{"compound": "AuFe2Pd6", "space_group": "No. 69", "system": "neutral hydrogen interstitial defect, relative to the pure elements, supercell of 27 atoms", "method": "GGA-PBEsol", "energy of formation [eV]": -0.1}
{"compound": "InPt2Y", "space_group": "No. 194", "system": "(10-10) slab, top layer a half layer of In, then YPt2", "method": "r²SCAN", "WF [eV]": 4.0}
{"compound": "C8H10KNO6S", "space_group": "No. 2", "method": "r2SCAN+rVV10", "shortest O–H distance [Å]": 0.97, "shortest N–H distance [Å]": 1.03, "shortest C–H distance [Å]": 1.08, "shortest C–O distance [Å]": 1.24, "shortest C–N distance [Å]": 1.35, "dNN(C–C) [Å]": 1.39}
{"compound": "La9Ru2Ir4", "space_group": "P-3c1", "method": "r²SCAN", "average volume per atom [Å³ per atom]": 29}
{"compound": "sodium vanadium jarosite (H6NaO14S2V3)", "method": "r2SCAN+U", "VB effective density of states at room temperature [cm^-3]": 7.5e+20, "energy separation to the next valence band of the same spin [eV]": 0.02, "E_VBM − E_VBM(opposite spin) [eV]": 1.97}
{"compound": "Ba2Cu3F12", "space_group": "No. 2", "method": "r²SCAN", "effective electron mass at 2° to the [11−1] direction [m_0]": 0.52, "effective electron mass at 19° to the [1−11] direction [m_0]": 16}
{"compound": "CsRbMgSn", "space_group": "Amm2", "system": "Sb substituting for Sn (site 1 of 2), 1 in 8", "method": "r²SCAN", "cell parameter a [Å]": 6.691, "lattice parameter b [Å]": 11.82, "c [Å]": 9.225, "⟨dNN⟩ (dopant site, 2-fold coordination) [Å]": 2.800, "change in cell volume per atom [%]": -0.589}
{"compound": "AuCa4Pd3", "space_group": "No. 123", "method": "r²SCAN", "C11 [GPa]": 95.7, "C12 [GPa]": 41.1, "C13 [GPa]": 43.0, "C33 [GPa]": 92.5, "C44 [GPa]": 26.6, "C66 [GPa]": 25.6}
{"compound": "ordered Ta0.5Nb0.5Al3", "space_group": "No. 129", "system": "superlattice period 2 + 2", "method": "PET-OMAD-S (machine-learned potential)", "average volume per atom [Å³ per atom]": 16}
{"compound": "Au6Pd6Y", "space_group": "No. 71", "method": "r²SCAN", "average volume per atom [Å³ per atom]": 18}
{"compound": "gallium(II) sulfide (GaS)", "space_group": "No. 166", "system": "substitutional bromine on the sulfur site, optimal growth conditions for forming the defect", "method": "r2SCAN+rVV10 with HSE06 band edges", "remark": "further charges may be stable", "defect formation energy E^f for a mid-gap Fermi level [eV]": 1.08}
{"compound": "RuSc2Zn4", "space_group": "No. 129", "system": "substitutional zirconium on the scandium site (10-fold site), substituted fraction x = 1/8", "method": "r2SCAN+SOC", "D(E) averaged from about 0.4 eV below to about 0.4 eV above EF [states/eV per atom]": 0.289}
{"compound": "NbPdTa", "space_group": "No. 107", "method": "r²SCAN", "bare Drude plasma energy [eV]": 5.78, "lowest unscreened intraband plasma energy over electric-field directions [eV]": 5.29, "energy of the lowest-lying plasmon [eV]": 15.34, "−Re(ε)/Im(ε) at a wavelength of 633 nm": 0.18, "total solar absorptance of an opaque surface [%]": 36, "daylight transmittance of a 10 nm film [%]": 17}
{"compound": "TbFe(CN)6·4H2O", "space_group": "Cmcm", "method": "r2SCAN+rVV10", "net magnetic moment excluding 4f moments [μB per formula unit]": 0.00}
{"compound": "lanarkite-type O5Pb2Se", "system": "conduction electrons", "method": "HSE06 + spin-orbit coupling", "Seebeck coefficient at 600 K and a carrier concentration of 1e+18 cm⁻³ [μV K⁻¹]": -563, "Seebeck coefficient at 600 K and a carrier concentration of 1e+19 cm⁻³ [μV K⁻¹]": -365, "Seebeck coefficient at 600 K and a carrier concentration of 1e+20 cm⁻³ [μV K⁻¹]": -176, "Seebeck coefficient at 600 K and a carrier concentration of 1e+21 cm⁻³ [μV K⁻¹]": -50}
{"compound": "AuHf4Si4", "space_group": "No. 12", "method": "r²SCAN", "mean ε2 over 800–2500 nm (interband only, no Drude term)": 31}